Calculated properties

Compound & Space group & Functional & Result \\
\hline
ZnInGaSe4 & I-4 & r2SCAN+rVV10 & shear modulus 23.6 GPa; E-modulus 60.1 GPa; ν 0.27; theoretical density 5.34 g/cm3; bulk modulus 43.6 GPa; universal anisotropy factor A$_{U}$ 1.1 \\
CsCeCl$_{3}$ & Pnma, #62 & r2SCAN+U & shear modulus 6 GPa; E-modulus 15 GPa \\
CuTa$_{2}$S$_{4}$ & P3m1, #156 & r2SCAN+rVV10 & shear modulus 39.6 GPa; E-modulus 101 GPa; ν 0.27; theoretical density 7.47 g/cm3; bulk modulus 66.5 GPa; universal anisotropy factor A$_{U}$ 3.6 \\
BeGeN$_{2}$ & I-42d, #122 & r2SCAN meta-GGA & shear modulus 155 GPa; E-modulus 373 GPa \\
TiCu3Al2 & P63/mmc & r2SCAN meta-GGA & shear modulus 67.5 GPa; E-modulus 174 GPa; ν 0.29; theoretical density 6.00 g/cm3; bulk modulus 138 GPa; universal anisotropy factor A$_{U}$ 0.11 \\
V5W2Mo4 & C2/m & r2SCAN meta-GGA & shear modulus 82.4 GPa; E-modulus 222 GPa; ν 0.35; theoretical density 10.4 g/cm3; bulk modulus 245 GPa; universal anisotropy factor A$_{U}$ 0.65 \\
HfNi2Rh & P4/mmm & r2SCAN meta-GGA & shear modulus 103 GPa; E-modulus 265 GPa; ν 0.29; theoretical density 12.3 g/cm3; bulk modulus 206 GPa; universal anisotropy factor A$_{U}$ 0.42 \\
Na$_{2}$UO$_{4}$ & P2/m, #10 & r2SCAN+rVV10 & shear modulus 30.3 GPa; E-modulus 74.6 GPa \\